First-principles data

compound & space group & case & functional & remark & result \\
\hline
Ti$_{4}$Fe$_{3}$Zn$_{5}$ & P-6m2, no. 187 & - & DFT-PBEsol & - & largest local moment 1.58 μB; saturation magnetic polarisation J$_{s}$ 0.16 T; absolute value of the spin polarization at E$_{F}$ 12 %; min(E$_{non}$-FM) − E$_{FM}$ 4 meV per magnetic atom \\
Heusler Co$_{2}$TiAl & Fm-3m, no. 225 & - & DFT (r2SCAN) & - & cohesive energy E$_{coh}$ 5.04 eV atom⁻¹ \\
TeSeO$_{6}$ & R-3, no. 148 & 1 + 1 superlattice & PET-MAD-S 1.6 (machine-learned potential) & - & V/N 10.4 Å3/atom \\
Nb$_{2}$In$_{2}$C & P6$_{3}$/mmc, no. 194 & - & r²SCAN+rVV10 & - & net magnetization 0.00 Bohr magnetons per atom \\
Cu$_{2}$HgSnS$_{4}$ & Pmn2$_{1}$, no. 31 & hole carriers & HSE06 + SOC & - & thermopower S with 1e+18 carriers/cm³ at 600 K 638 μV K⁻¹; thermopower S with 1e+19 carriers/cm³ at 600 K 444 μV K⁻¹; thermopower S with 1e+20 carriers/cm³ at 600 K 260 μV K⁻¹; thermopower S with 1e+21 carriers/cm³ at 600 K 110 μV K⁻¹ \\
TaCo$_{2}$Pd & P4/mmm, no. 123 & - & DFT (r2SCAN) & - & volume-normalised absorption cross-section of a small spherical particle in water over 400–700 nm 6.4 μm²/μm³; volume-normalised absorption cross-section of a small spherical particle in water over 700–1350 nm 1.8 μm²/μm³ \\
VPdAsO & P4/nmm, no. 129 & - & DFT (r2SCAN) & - & volume dependence of the magnetic moment, ∂ln m/∂ln V 0.84; bulk modulus (K) 68.0 GPa \\
CaNi2Ga & P63/mmc & - & DFT (r2SCAN) & - & nearest-neighbour Ni–Ga distance 2.39 angstrom; nearest-neighbour Ca–Ni distance 2.77 angstrom \\
Fe$_{3}$Ge$_{2}$ & P-6m2, no. 187 & - & DFT (r2SCAN) & - & Fe-3d N(E$_{F}$) per eV per Fe atom 0.58; Ge-4s N(E$_{F}$) per eV per Ge atom 0.029; Ge-4p N(E$_{F}$) per eV per Ge atom 0.23 \\
BaY$_{2}$Si$_{2}$O$_{7}$F$_{2}$ & P-1, no. 2 & negative charge carriers (e⁻) & HSE06 + SOC & - & peak τ-scaled power factor σS²/τ at 300 K 2.9 ×10¹⁰ W/(m K² s); peak τ-scaled power factor σS²/τ at 600 K 6.6 ×10¹⁰ W/(m K² s); peak τ-scaled power factor σS²/τ at 900 K 11 ×10¹⁰ W/(m K² s) \\
InGa$_{3}$N$_{4}$ & P3m1, no. 156 & nitrogen on the gallium site, site 1b at 1/3 2/3 0.74, in equilibrium with the phases into which the crystal would decompose & r²SCAN with HSE06 band edges & further charges may be stable & E$_{form}$ at the VBM (q = +2) 3.92 eV; E$_{form}$ at the VBM (q = +1) 4.96 eV; E$_{form}$ at the VBM (q = 0) 5.90 eV \\
Ag2CuP2O7 & C2/c & - & r²SCAN+U & - & hull distance 0.0 meV/atom; mass density 4.66 g cm⁻³ \\
KV$_{2}$TeO$_{8}$ & C2/m, no. 12 & - & DFT (r2SCAN) & - & imaginary part of the interband dielectric function at 3 eV 2.6; imaginary part of the interband dielectric function at 5 eV 4.4 \\
LiHfPtTl & F-43m, no. 216 & - & DFT (r2SCAN) & - & m$_{e}$* 1.17 m₀ \\
Na3Mn2SbO6 & C2/m & - & r²SCAN+U & - & Néel point 29 K; mean-field ordering temperature 72 K; Weiss temperature -74 K; spin wave (SW) bandwidth W$_{SW}$ 7.4 meV; max. magnon speed 3.4 km/s \\
TiP$_{3}$N$_{6}$ & P2$_{1}$2$_{1}$2, no. 18 & - & r²SCAN+rVV10 & - & formation enthalpy -0.73 eV atom⁻¹ \\
TaB$_{2}$ & I4$_{1}$/amd, no. 141 & - & DFT (r2SCAN) & - & Δa/a (%) per 1% ΔV/V 0.35; percentage change in lattice constant c for a volume change of 1% 0.30 \\
BaMg(SeO$_{4}$)$_{2}$ & R-3, no. 148 & - & DFT (r2SCAN) & - & rigidity modulus 32.4 GPa; modulus of elasticity in tension 80.3 GPa; Poisson's ratio (μ) 0.24; mass density 4.49 g cm⁻³; bulk modulus (K) 49.4 GPa; universal anisotropy index A^U 1.0 \\
V$_{3}$Mo$_{2}$Ru & Cmmm, no. 65 & - & PET-MAD-S 1.6 (machine-learned potential) & - & G$_{H}$ 87.52 GPa; modulus of elasticity (Hill average) 225.5 GPa; Poisson's ratio ν$_{H}$ in the Hill approximation 0.288; polycrystalline longitudinal elastic wave velocity v$_{l}$ 5.768 km/s; transverse wave speed c$_{T}$ in a polycrystalline solid 3.146 km/s; Debye temperature Θ$_{D}$ from the average sound velocity 433.9 K \\
Cu$_{2}$B$_{2}$Se$_{3}$S & C2, no. 5 & - & r²SCAN + SOC & - & σ/τ in the direction of maximum conductivity at zero doping and T = 900 K 0.00024 ×10¹⁸ per Ω m s; undoped conductivity-to-relaxation-time ratio in the second most conductive principal direction at 900 K 0.00021 ×10¹⁸ per Ω m s; relaxation-time-normalized conductivity at 900 K (undoped, third-highest principal value) 0.00014 ×10¹⁸ per Ω m s \\
Ba$_{2}$SrZn$_{2}$Ge$_{2}$ & R-3m, no. 166 & (0001) slab, top layer Ba, then ZnGe & r²SCAN+rVV10 & - & WF 3.05 eV \\
TaWTi$_{2}$Si$_{4}$ & Pmm2, no. 25 & - & MS2 & - & DOS near E$_{F}$ (about ±0.2 eV) 0.452 states/eV per atom \\
stannite-type Cu$_{2}$ZnSiTe$_{4}$ & - & - & hybrid DFT (HSE06) & - & a-axis lattice thermal conductivity at 300 K (BTE, HSE06) 7.75 W m-1 K-1; lattice thermal conductivity along the b axis at 300 K from the Boltzmann transport equation with HSE06 7.75 W m-1 K-1; lattice part of the thermal conductivity parallel to c at 300 K (Boltzmann transport theory, HSE06 hybrid DFT) 6.10 W m-1 K-1; phonon mean free path at which the normalized cumulative κ$_{L}$ reaches 0.5 (BTE with HSE06, T = 300 K) 127.0 nm; average isotopically pure lattice thermal conductivity at 300 K (BTE, HSE06) 7.37 W m-1 K-1; relative contribution of four-phonon processes to the scattering of heat-carrying modes at 300 K, from the Boltzmann transport equation with HSE06 15.1 % \\
antiperovskite Fe$_{3}$PdN & - & (111) slab, top layer half a layer of N, then Fe$_{3}$Pd & DFT (r2SCAN) & - & local magnetic moment of the topmost Fe atoms 2.84 μB; local magnetic moment of the topmost Pd atoms 0.41 μB \\
YBiCr$_{2}$O$_{8}$ & F222, no. 22 & - & r²SCAN+U & - & V/N 13.7 Å3/atom \\
Y$_{5}$Ir$_{2}$Pd & I4/mcm, no. 140 & - & DFT (r2SCAN) & - & ρλ figure of merit along the worst transport axis 31.0 ×10⁻¹⁶ Ω m²; spin polarization of the current 7 % \\
Ni8AlSi2 & Immm & - & DFT (r2SCAN) & - & principal EFG component V$_{zz}$ at the Al site -0.16 ×10²¹ V/m²; asymmetry parameter η of the Al EFG tensor 0.49; abs(C$_{Q}$) for Al 0.576 MHz; maximum aluminum nuclear quadrupole resonance (NQR) frequency 0.166 MHz; principal EFG component V$_{zz}$ at the Si site -1.23 ×10²¹ V/m²; asymmetry parameter η of the Si EFG tensor 0.74 \\
Ti4Ir3Zn & Fmmm & - & DFT (r2SCAN) & - & number of electrons in occupied 3d states per Ti atom 2.9; titanium 3d band centre (filled states only, Fermi level at zero) -2.53 eV; number of electrons in occupied 5d states per Ir atom 8.0; iridium 5d band centre (filled states only, Fermi level at zero) -3.71 eV; number of electrons in occupied 3d states per Zn atom 9.9; zinc 3d band centre (filled states only, Fermi level at zero) -7.70 eV \\
amorphous Si$_{40}$N$_{40}$O$_{20}$ & - & cobalt-on-silicon substitution, mean over sites & hybrid DFT (HSE06) & this method failed its lab check in oxides; a learned potential made the glass & acceptor level (0/-1) above E$_{v}$ 0.89 eV; acceptor level (0/-1) below E$_{c}$ 3.79 eV; double acceptor level (-1/-2) above E$_{v}$ 2.26 eV; double acceptor level (-1/-2) below E$_{c}$ 2.43 eV; transition level (+1/-1) below E$_{c}$ 4.12 eV \\
In2Se2S & R3m & - & hybrid DFT (HSE06) & - & calculated band-gap energy 1.58 eV \\
Li$_{3}$P(10-11)/Bi$_{2}$O$_{2}$Se(112) heterostructure & - & - & r²SCAN+rVV10 with HSE06 band edges & - & valence band offset E$_{v}$(film) − E$_{v}$(substrate) 0.95 eV \\
TaRu3Al2 & P4/mmm & Zr substituting for Ta, 1 in 4 & DFT-PBEsol & - & substitutional energy 0.17 eV \\